Compound; Symmetry; System; Method; Remark; Result
Ta2ReTc; Fm-3m; -; PBEsol, harmonic; -; "edge ratio ν_high/ν_low of the lowest-frequency vibrational band gap calculated with PBEsol (1 if no gap opens) 1; phonon zero-point energy (ZPE) with the PBEsol functional 31.7 meV atom⁻¹; phonon entropy at 298 K calculated with the PBEsol functional 126.4 J/(mol K)"
Pa2Re3Al9; Cmcm; -; r2SCAN, quasi-harmonic to first order, at constant pressure, with the electrons' part, if any; -; r2SCAN-calculated heat capacity Cp at 300 K 319 J/(mol K)
Ba3Bi2; P-3m1; -; PBEsol, harmonic; -; "edge ratio ν_high/ν_low of the lowest-frequency vibrational band gap calculated with PBEsol (1 if no gap opens) 1; phonon zero-point energy (ZPE) with the PBEsol functional 12.0 meV atom⁻¹; phonon entropy at 298 K calculated with the PBEsol functional 280.5 J/(mol K); harmonic Cv(298 K) from PBEsol 123.5 J/(mol K)"
BaTb2MgO5; Immm; -; r2SCAN, quasi-harmonic to first order, at constant pressure, with the electrons' part, if any; -; r2SCAN-calculated heat capacity Cp at 300 K 189.9 J/(mol K)
MoW2; I4/mmm; -; PBEsol; -; "lowest zone-center optical phonon frequency (negative if imaginary) 149.8 cm^-1; linear CTE α_avg (300 K) 4.613 ×10⁻⁶ K⁻¹; linear thermal expansivity normal to the c-axis at 300 K 4.615 ×10⁻⁶ K⁻¹; αc at 300 K 4.608 ×10⁻⁶ K⁻¹; heat-capacity-weighted average of the mode Grüneisen parameters at 300 K 1.699; heat capacity Cp at 300 K 71.97 J/(mol K)"
CaCu5-type YCu5; -; -; PBEsol; -; "lowest zone-center optical phonon frequency (negative if imaginary) 52.21 cm^-1; linear CTE α_avg (300 K) 13.07 ×10⁻⁶ K⁻¹; heat-capacity-weighted average of the mode Grüneisen parameters at 300 K 1.770; heat capacity Cp at 300 K 147.06 J/(mol K); standard entropy at 298.15 K 208.02 J/(mol K)"
cubic perovskite strontium ferrate(IV) (SrFeO3); -; -; r2SCAN+U, harmonic; -; "ratio of upper to lower edge of the lowest phonon band gap (r2SCAN+U, 1 if no gap) 1; E_ZPE (r²SCAN+U) 53.3 meV atom⁻¹; vibrational entropy at 298 K (r2SCAN+U) 110.0 J/(mol K)"
ZnMn4Fe2O7; C2/m; element: Fe; PET-OMat, harmonic, on a structure that the potential relaxed and DFT didn't; -; "upper-to-lower edge frequency ratio of the lowest phonon band gap (machine-learning potential, 1 if no gap) 1; EZP (ML potential) 48.2 meV atom⁻¹; vibrational entropy at 298 K from a machine-learning potential 335 J/(mol K); Fe phonon band center (MLIP) 191 cm^-1; average Fe force constant (MLIP) 135 N/m"
Na3Li; Fm-3m; -; PBEsol; doubtful; "linear CTE α_avg (300 K) 56.67 ×10⁻⁶ K⁻¹; heat-capacity-weighted average of the mode Grüneisen parameters at 300 K 1.195; heat capacity Cp at 300 K 104.44 J/(mol K); standard entropy at 298.15 K 175.68 J/(mol K)"
Li7Cr2O6F3; C2/m; -; harmonic phonons (r2SCAN+U, with PBEsol+U's Born charges); -; "ratio of upper to lower edge of the lowest phonon band gap (r2SCAN+U, 1 if no gap) 1; E_ZPE (r²SCAN+U) 70.5 meV atom⁻¹; vibrational entropy at 298 K (r2SCAN+U) 275 J/(mol K); r2SCAN+U harmonic constant-volume heat capacity at 298 K 338 J/(mol K)"
thallium bismuth telluride (TlBiTe2); R-3m; element: Tl; r2SCAN+rVV10, harmonic, at constant volume; -; molar heat capacity at constant volume at 298 K (harmonic, r²SCAN) 98.8 J/(mol K)
HeNiO2; R-3m; element: He; r2SCAN+rVV10, harmonic, at constant volume; -; molar heat capacity at constant volume at 298 K (harmonic, r²SCAN) 72.4 J/(mol K)